Computed values

r2SCAN run on Pd5Cu (P4/mmm) finished: unit cell volume (6 atoms) = 86.55 Å³
PET-OMat-S (machine-learned potential) run on ScAuP (P-62m) finished: unit-cell volume (9 atoms) = 156.8 Å³
r2SCAN run on HfP (P-6m2) finished: unit cell volume = 36.70 Å³, number of formula units Z = 1
SevenNet-0 (machine-learned potential) run on Bi2FeScO6 (P4/mmm) finished: unit cell volume (10 atoms) = 129.3 Å³
SevenNet-0 (machine-learned potential) run on CrSn2 (Fddd) finished: volume of the unit cell = 956.1 Å³, number of atoms in the cell = 48
r2SCAN run on Cd3HgO4 (Pmn21) finished: cell volume V = 265.4 Å³, number of formula units Z = 2
OFR2 run on SrRu2O6 (P-31m) finished: unit-cell volume (Z = 1) = 121.4 Å³
PET-OMat-S (machine-learned potential) run on Fe2CoNi2 (I4mm) finished: volume of the conventional unit cell (10 atoms) = 111.6 Å³
PBE run on LuScTa2O8 (P2) finished: conventional cell volume = 147.7 Å³, number of formula units Z = 1
RPBE run on hydrophilite (CaCl2) finished: cell volume = 185.3 Å³, number of atoms in the cell = 6
r2SCAN run on Sr2Pd12Si7 (P-6) finished: volume of the conventional unit cell = 336.6 Å³, number of atoms in the cell = 21
MACE-MPA-0 (machine-learned potential) run on Au3Sb2 (Pbam) (remark: doubtful: it relaxed to a cell whose proportions differ from the given one's by over 8%) finished: unit cell volume = 259.2 Å³, number of formula units Z = 2
HSE06 run on RuCo2NiAl4 (P4/mmm) (remark: doubtful) finished: unit cell volume (Z = 1) = 98.37 Å³
r2SCAN run on Cd2SSe (P4/nmm) finished: unit cell volume = 173.3 Å³, number of formula units Z = 2
TPSS run on PtLi3 (Pmmm) finished: unit-cell volume = 58.86 Å³, number of formula units Z = 1
r2SCAN run on MgAg2Cd (Fm-3m) finished: unit-cell volume = 292.2 Å³, number of formula units Z = 4